Simulation summary

r²SCAN with HSE06 band edges gives O-site N in orthorhombic CaZrO3 (position 8d, fractional coordinates 0.2, 0.56, 0.7, growth limit with the lowest E_form for this defect) a formation energy with Fermi level in mid gap of 1.64 eV.

HSE06 gives InGa4PAs4 (space group R3m, rhombohedral) ((0001) in-plane biaxial strain of +0.75%) a lowest optical phonon at the zone centre (negative if imaginary) of 41.42 cm⁻¹.

r2SCAN predicts that Mn3Rh4Ge (space group I4/mmm, tetragonal) has a magnetisation of 1.42 T and a spin polarisation at Fermi level of 57 %.

r²SCAN+U gives CaIrO3-type Fe2O3(001) a surface energy of 1.0 J/m². When Fe2O3 (haematite, R-3c) is measured, the mean surface energy is 1.357 J/m² (surface free energy in vacuo).

rigid-ion Morse (force field) predicts that BaCu2O2 (space group I4_1/amd, tetragonal) (remark: doubtful: it relaxed to a cell whose proportions differ from the given one's by over 8%) has a lowest optical phonon at the zone centre (negative if imaginary) of -38.67 cm⁻¹.

r2SCAN gives BaC2 (space group R-3m, rhombohedral) (remark: the magnetic order is undecided) a largest atomic moment of 0.04 μB, a magnetisation of 0.03 T and a size of the spin polarisation at Fermi level of 35 %.

r2SCAN gives Y3RhIn3Sn2 (space group P-62m, hexagonal) a states at the Fermi level per eV per atom of its element (Y 4d) of 0.48, a states at the Fermi level per eV per atom of its element (Rh 4d) of 0.24, a states at the Fermi level per eV per atom of its element (In 5s) of 0.018, a states at the Fermi level per eV per atom of its element (In 5p) of 0.13, a states at the Fermi level per eV per atom of its element (Sn 5s) of 0.011 and a states at the Fermi level per eV per atom of its element (Sn 5p) of 0.087.

r²SCAN+U predicts that CaNi(AsO4)(OH) (space group P2_12_12_1, orthorhombic) has an elastic constant (C11) of 180 GPa, an elastic constant (C12) of 60.9 GPa, an elastic constant (C13) of 67.4 GPa, an elastic constant (C22) of 153 GPa, an elastic constant (C23) of 62.2 GPa and an elastic constant (C33) of 218 GPa.

r²SCAN with HSE06 band edges predicts that S-site F in AgHg2GaS4 (space group I-42m, tetragonal) (at the allowed chemical potentials that minimize its formation energy) (remark: further charges may be stable) has a formation energy with Fermi level at valence band top (charge +1) of -0.18 eV and a formation energy with Fermi level at valence band top (charge -1) of 2.19 eV.

HSE06 predicts that MgPd4Zn2Ga (space group P4/mmm, tetragonal) has a density of states within about 0.2 eV of the Fermi level of 0.236 states/eV per atom.

HSE06 gives ThCr2Si2-type BaRh2As2 a density of states within about 0.2 eV of the Fermi level of 0.444 states/eV per atom.

PBEsol+D3(BJ) predicts that ordered Cs0.5Li2.5Bi (space group P3m1, trigonal) has a lowest optical phonon at the zone centre (negative if imaginary) of 23.99 cm⁻¹.

r²SCAN with HSE06 band edges predicts that Zr on In's site in In4Sn3O12 (space group P1) (site 1a at 0 0 0) (remark: further charges may be stable; Its formation energy is below zero at every Fermi level, so either the crystal takes up this defect in bulk, or a competing phase that would limit it isn't listed) has a transition level above valence band (+1/0) of 2.74 eV and a transition level below conduction band (+1/0) of 0.01 eV.

r²SCAN+U+rVV10 gives Cs3CoCl7 (space group P2_1/c, monoclinic) a mean Bader basin volume (Cs) of 37.0 Å³, a mean Bader basin volume (Co) of 8.5 Å³ and a mean Bader basin volume (Cl) of 30.1 Å³.

r²SCAN with HSE06 band edges gives Ba-site Ru in tetragonal perovskite BaTiO3 (remark: further charges may be stable; By its imaginary polar vibration the perfect crystal would distort at 0 K, and these numbers are for the undistorted form) a zero phonon line (electron capture at charge +4) of 1.75 eV.

r²SCAN with HSE06 band edges gives Li on Ta's site in Li5TaO5 (space group C2/m) (in the growth that favours it most) (remark: further charges may be stable) a formation energy with Fermi level at valence band top (charge -3) of 10.42 eV and a formation energy with Fermi level at valence band top (charge -4) of 13.88 eV.